r2SCAN run on SnGe4 (space group I41/a), (110) surface, 9.8 Å film, hydrogen-capped finished: film thickness t between the outermost non-hydrogen atom centers = 8.968 Å, shortest distance between non-H atoms = 2.433 Å